## CaCu in Cmcm
DFT (r2SCAN) results
real dielectric function ε1(633 nm): -8.7
ε″(633 nm): 13

## Nb3MoGa in Imma, No. 74
DFT (r2SCAN) results
real dielectric function ε1(633 nm): -1.1
ε″(633 nm): 39

## U2N3 in Ia-3, No. 206
DFT (r2SCAN) results
real dielectric function ε1(633 nm): 8.4
ε″(633 nm): 1.9

## CaMgZn10 in Pmmm
DFT (r2SCAN) results
real dielectric function ε1(633 nm): -9.0
ε″(633 nm): 24

## LaNiAgSn2 in P4/nmm, No. 129
DFT (r2SCAN) results
real dielectric function ε1(633 nm): 1.4
ε″(633 nm): 15

## ScTi4N6 in Cmcm, No. 63
DFT (r2SCAN) results
real dielectric function ε1(633 nm): 10
ε″(633 nm): 2.4

## YScS in Pmmn, No. 59
DFT (r2SCAN) results
real dielectric function ε1(633 nm): -4.1
ε″(633 nm): 11

## CaY2Ni4Ga2 in C2/m, No. 12
DFT (r2SCAN) results
real dielectric function ε1(633 nm): -3.2
ε″(633 nm): 15

## Ca3Cu2Zn9 in Immm, No. 71
DFT (r2SCAN) results
real dielectric function ε1(633 nm): -16
ε″(633 nm): 14

## InZr5S8 in C2/m, No. 12
DFT (r2SCAN) results
real dielectric function ε1(633 nm): 2.5
ε″(633 nm): 3.9

## CaY in R-3m, No. 166
DFT (r2SCAN) results
real dielectric function ε1(633 nm): -8.2
ε″(633 nm): 14

## CaMgCu2Ge2 in P-3m1, No. 164
DFT (r2SCAN) results
real dielectric function ε1(633 nm): 0.19
ε″(633 nm): 6.6